Calculated properties

| formula | symmetry | theory | E_onset (direct absorption, α = 1/μm) [eV] | calculated optical absorption onset relative to E_g [eV] | E_onset (direct absorption, α = 10/μm) [eV] | absorption coefficient at 589 nm from direct transitions [per μm] | ideal solar conversion efficiency of a 0.5 micron thick PV cell without phonon-assisted absorption [%] |
|---|---|---|---|---|---|---|---|
| C8H10Cl2O2Ru | #2 | r2SCAN+rVV10 shifted to the HSE06 gap | 3.82 | 0.24 | 4.36 | 0.00 | 0.3 |